DFT results

When TaNb3V4Al4 (space group Pmm2) is calculated with DFT (LDA) (remark: doubtful: it includes the strain energy of another functional's geometry), the TaVAl–NbVAl mixing energy (Imma endmembers as reference) is 1.500 meV/atom.